DFT results

When CsNa$_2$TaTeSe$_3$ (Cm) is calculated with r2SCAN, the unit cell volume is 551.0 Å³, the number of atoms in the cell is 16 and the volume per atom is 34.44 Å³. We ran MACE-MPA-0 (machine-learned potential) on barium strontium niobium oxide (BaSrNbO$_4$) (I4mm) and found that its unit cell volume (14 atoms) is 222.7 Å³. We ran r2SCAN on La7Pt16 (I-42m) and found that its unit cell volume is 950.4 Å³ and its number of formula units Z is 2. We ran PBEsol on LaYScAlO$_6$ (I-4) and found that its unit cell volume (20 atoms) is 229.1 Å³. We ran PET-OMat-S (machine-learned potential) on intermetallic Pt$_4$NiCu$_5$ (P4/mmm) and found that its unit cell volume is 133.1 Å³ and its number of atoms in the cell is 10. When intermetallic LaY$_2$Sn (P4/mmm) is calculated with r2SCAN, the unit cell volume is 119.4 Å³, the number of atoms in the cell is 4 and the volume per atom is 29.84 Å³. We ran r2SCAN on LuBi2O4Br (P4/mmm) and found that its unit cell volume (8 atoms) is 136.8 Å³. When europium niobium oxide (EuNb$_2$O$_6$) (P4/mmm) is calculated with PBEsol, the unit cell volume (Z = 1) is 121.6 Å³. We ran PBEsol on L12 ScPd$_3$ (Pm-3m) and found that its unit cell volume (4 atoms) is 61.16 Å³. When intermetallic Ta$_4$Mo$_5$ (I4/mmm) is calculated with EAM (force field), the unit cell volume is 297.5 Å³ and the number of atoms in the cell is 18. We ran PBE on K2LaScNb4O12 (I4/mmm) and found that its unit cell volume (40 atoms) is 523.6 Å³ and its volume per atom is 13.09 Å³. When Pb$_4$SF$_6$ (P-43m) is calculated with r2SCAN, the unit cell volume (11 atoms) is 217.7 Å³. We ran PET-OMAD-S (machine-learned potential) on intermetallic Nb$_4$Al$_3$ (P6/mmm) and found that its unit cell volume is 115.1 Å³, its number of formula units Z is 1 and its volume per atom is 16.44 Å³. We ran PBE on Ir2ZnB2 (I4/mmm) and found that its unit cell volume (Z = 2) is 113.7 Å³. When iridium cobalt silicide (IrCoSi$_4$) (R-3m) is calculated with PET-OMat-S (machine-learned potential), the unit cell volume (hexagonal axes, 18 atoms) is 256.6 Å³ and the volume per atom is 14.26 Å³. When C$_{14}$H$_9$F$_5$N$_2$O$_2$ (P2$_1$) is calculated with r2SCAN+rVV10, the unit cell volume is 619.5 Å³ and the number of formula units Z is 2. We ran LDA on copper bismuth oxide (CuBiO$_2$) (Pma2) and found that its unit cell volume is 128.2 Å³ and its number of formula units Z is 2. We ran LDA on MgCdZn2Te3S (Cm) and found that its unit cell volume is 442.3 Å³ and its number of atoms in the cell is 16. When iodyl fluoride (Cc) is calculated with optB88-vdW, the unit cell volume (Z = 4) is 238.4 Å³ and the volume per atom is 14.90 Å³. We ran AM05 on indium aluminum arsenide (In$_3$Al$_2$As$_5$) (I-4m2) and found that its unit cell volume is 529.8 Å³, its number of formula units Z is 2 and its volume per atom is 26.49 Å³. We ran r2SCAN0 on Ba$_3$Mg$_8$Sb(PO$_4$)$_8$ (P-1) and found that its unit cell volume (52 atoms) is 733.2 Å³. We ran MACE-MPA-0 (machine-learned potential) on Y$_2$HfSiO$_7$ (Cm) and found that its unit cell volume (22 atoms) is 328.1 Å³. When PdPb2 (I4/mcm) is calculated with PBE+D3, the unit cell volume is 278.8 Å³ and the number of atoms in the cell is 12. We ran PET-MAD-S 1.6 (machine-learned potential) on MgCd$_3$Se$_2$Te$_2$ (Cmm2) and found that its unit cell volume is 502.4 Å³ and its number of formula units Z is 2.